Computed values

LiIBr2 in #194, under uniaxial strain of +2% in the [1-100] direction
functional: MACE-MPA-0 (machine-learned potential)
strain energy: 0.647 meV per atom
uniaxial stress (+ tensile, − compressive): 0.325 GPa

ZrSnS2Se2 in #8, -1.5% (010) biaxial strain
functional: PET-MAD-S 1.6 (machine-learned potential)
strain energy: 2.950 meV per atom
average in-plane stress (tensile positive): -1.249 GPa